DFT results

With MACE-MPA-0 (machine-learned potential), we obtain for La5Ag4Cd (P4/mmm) (biaxial ε∥ = +1%, (001) plane) a ΔE vs. the undeformed cell of 0.833 meV/atom and an average in-plane stress (σxx + σyy)/2 (tensile > 0) of 0.477 GPa.
Calculations on Fe3Pt2Pd3 (P-4m2) (biaxial ε∥ = +3%, (001) plane) with EAM (force field) yield a ΔE vs. the undeformed cell of 8.982 meV/atom and an average in-plane stress (σxx + σyy)/2 (tensile > 0) of 3.060 GPa.
Calculations on InGaS3 (Cmc21) (biaxial ε∥ = +2.4%, (010) plane) with SevenNet-l3i5+D3(BJ) (machine-learned potential) yield a ΔE vs. the undeformed cell of 9.123 meV/atom and an average in-plane stress (σxx + σyy)/2 (tensile > 0) of 2.691 GPa.
With EAM (force field), we obtain for mu-Ta7Co6 (uniaxial strain ε = +1% along [0001]) a ΔE vs. the undeformed cell of 0.868 meV/atom and a tension-positive uniaxial stress of 1.889 GPa.
With GFN1-xTB (tight binding), we obtain for Sn3Ge7Si2 (Cm) ((010) plane strained biaxially by +2%, remaining dimensions unchanged) a ΔE vs. the undeformed cell of 9.436 meV/atom and an average in-plane stress (σxx + σyy)/2 (tensile > 0) of 2.768 GPa.
Calculations on Sc3Co2Ga (P4/mmm) (uniaxial strain ε = -3.6% along [001]) with r²SCAN (remark: doubtful) yield a ΔE vs. the undeformed cell of 7.715 meV/atom.
With SCAN+rVV10, we obtain for BiAs2Te3 (P-3m1) ([1-100]–[0001] shear strain: +1.2%) a ΔE vs. the undeformed cell of 0.460 meV/atom and a shear stress of 0.455 GPa.
With PBEsol, we obtain for potassium bromoplatinate (K2PtBr6) (P4/mnc) (biaxial ε∥ = +2.25%, (001) plane) a ΔE vs. the undeformed cell of 1.263 meV/atom and an average in-plane stress (σxx + σyy)/2 (tensile > 0) of 0.318 GPa.
With MS0, we obtain for CsBrF2 (R-3m) (+0.75% biaxial strain in the (0001) plane) a ΔE vs. the undeformed cell of -0.011 meV/atom and an average in-plane stress (σxx + σyy)/2 (tensile > 0) of 0.195 GPa.
With r²SCAN, we obtain for trilithium tantalate (Li3TaO4) (C2/m) ((001) plane strained biaxially by -3%, remaining dimensions unchanged) a ΔE vs. the undeformed cell of 16.81 meV/atom and an average in-plane stress (σxx + σyy)/2 (tensile > 0) of -9.742 GPa.
With MS-PBEl, we obtain for MgCd2HgS4 (Pm) (uniaxial strain ε = +2.4% along [001]) a ΔE vs. the undeformed cell of 2.189 meV/atom and a tension-positive uniaxial stress of 1.256 GPa.
With PBEsol, we obtain for SnSiO4 (P312) ((0001) plane strained biaxially by +3%, remaining dimensions unchanged) a ΔE vs. the undeformed cell of 17.59 meV/atom and an average in-plane stress (σxx + σyy)/2 (tensile > 0) of 4.785 GPa.
With r²SCAN, we obtain for CaLaPd2As2 (P-3m1) (+3.6% uniaxial strain along [11-20]) (remark: doubtful) a ΔE vs. the undeformed cell of 8.554 meV/atom.
With rigid-ion Morse (force field), we obtain for Ca3GeO5 (P-43m) (biaxial ε∥ = -0.5%, (001) plane) a ΔE vs. the undeformed cell of 0.135 meV/atom and an average in-plane stress (σxx + σyy)/2 (tensile > 0) of -0.290 GPa.
With GFN1-xTB (tight binding), we obtain for 3R-tungsten(IV) sulfide ([1-100]–[11-20] shear strain: +4.5%) a ΔE vs. the undeformed cell of 8.997 meV/atom and a shear stress of 3.780 GPa.
With PBEsol, we obtain for Cs2HfF4Br2 (C2/m) (biaxial ε∥ = +3%, (001) plane) a ΔE vs. the undeformed cell of 2.916 meV/atom and an average in-plane stress (σxx + σyy)/2 (tensile > 0) of 0.651 GPa.